First-principles data

r2SCAN+rVV10 predicts that SrVP [P4/nmm] has a unit cell volume (Z = 2) of 142.4 Å³ and a volume per atom of 23.74 Å³. PBE0 gives green phase CuEr2BaO5 a cell volume V (Z = 4) of 479.5 Å³. SevenNet-0 (machine-learned potential) gives Ir2Pt2GeSi3 [Pm] a cell volume V of 124.7 Å³, a number of atoms in the cell of 8 and a volume per atom of 15.59 Å³. r2SCAN gives monoclinic MoK2O2S2 [No. 15] a volume of the unit cell (Z = 4) of 656.3 Å³. MACE-MPA-0 (machine-learned potential) predicts that monoclinic BiInSr2O6 [No. 12] has a volume of the conventional unit cell (Z = 2) of 296.8 Å³ and a volume per atom of 14.84 Å³. r2SCAN gives cubic PbCoMn2 [No. 216] a cell volume V of 252.1 Å³ and a number of formula units Z of 4. r2SCAN predicts that hexagonal IrMn3Sc2 [No. 194] has a cell volume V (12 atoms) of 196.4 Å³. r2SCAN predicts that tetragonal Co3Be4S7 [No. 119] has a volume of the conventional unit cell (Z = 2) of 443.0 Å³. PBEsol gives trigonal Sc2C [No. 164] a unit cell volume (Z = 1) of 52.65 Å³ and a volume per atom of 17.55 Å³. PBEsol gives orthorhombic In2NiY [No. 63] a cell volume V of 320.7 Å³, a number of atoms in the cell of 16 and a volume per atom of 20.04 Å³. r2SCAN predicts that monoclinic PtPd3Si8 [No. 12] has a unit cell volume (24 atoms) of 381.0 Å³. SevenNet-0 (machine-learned potential) gives orthorhombic Fe2NF2Cl [No. 47] (remark: not the ground state) a volume of the unit cell of 81.10 Å³ and a number of formula units Z of 1. LDA predicts that trigonal PtPdCa2O6 [No. 149] has a unit cell volume of 130.8 Å³ and a number of formula units Z of 1. PBEsol predicts that SrPtGa6 [P4/mmm] has a cell volume V (Z = 1) of 152.9 Å³ and a volume per atom of 19.12 Å³. PET-OMat-S (machine-learned potential) gives tetragonal Pt5ZrAs [No. 123] a cell volume V of 118.4 Å³ and a number of atoms in the cell of 7. B1WC gives monoclinic AuInI2 [No. 12] a cell volume of 304.2 Å³ and a number of atoms in the cell of 8. MACE-MPA-0 (machine-learned potential) gives Li2AuInCl6 [R3] a unit-cell volume (hexagonal axes, 30 atoms) of 731.3 Å³. r2SCAN predicts that monoclinic Ag2Zn2O5 [No. 5] has a cell volume V (18 atoms) of 242.3 Å³ and a volume per atom of 13.46 Å³. HISS predicts that cubic Ga5MgO8 [No. 216] has a conventional cell volume of 586.1 Å³ and a number of formula units Z of 4. PBE predicts that rhombohedral ordered W0.5Mo0.5 [No. 166] has a cell volume (hexagonal axes, 6 atoms) of 98.50 Å³. HSE06 predicts that monoclinic GaSn2CuO4 [No. 12] has a unit cell volume of 230.1 Å³ and a number of formula units Z of 2. r2SCAN gives hexagonal CuY3GeO7 [No. 173] a conventional cell volume (Z = 2) of 292.8 Å³. r2SCAN+U gives rhombohedral MoLiO2 [No. 166] a unit cell volume (hexagonal axes, Z = 3) of 121.6 Å³. MACE-MPA-0 (machine-learned potential) gives monoclinic MgCa3C6 [No. 6] (remark: doubtful: it relaxed to a cell whose proportions differ from the given one's by over 8%) a cell volume V (10 atoms) of 153.7 Å³ and a volume per atom of 15.37 Å³. r2SCAN gives hexacelsian (Al2BaSi2O8) [No. 147] a unit cell volume (Z = 1) of 190.2 Å³. r2SCAN gives tetragonal BiGd2 [No. 129] a unit cell volume of 183.6 Å³ and a number of formula units Z of 2. MACE-MPA-0 (machine-learned potential) predicts that WRu4 [I4/m] has a volume of the conventional unit cell of 144.5 Å³ and a number of atoms in the cell of 10. r2SCAN gives hexagonal Pd3Gd7 [No. 186] a volume of the unit cell of 553.6 Å³, a number of formula units Z of 2 and a volume per atom of 27.68 Å³. r2SCAN-L predicts that K3Mg2BiO6 [C2/m] has a cell volume of 327.6 Å³ and a number of formula units Z of 2. r2SCAN+rVV10 predicts that orthorhombic AgLi2I3 [No. 36] has a volume of the conventional unit cell (Z = 4) of 785.8 Å³ and a volume per atom of 32.74 Å³. GFN1-xTB (tight binding) gives hexagonal diamond Sn [P63/mmc] a unit-cell volume (4 atoms) of 138.1 Å³ and a volume per atom of 34.52 Å³. r2SCAN predicts that cubic Rh6MnMg4P6 [No. 229] has a cell volume V of 502.9 Å³ and a number of atoms in the cell of 34.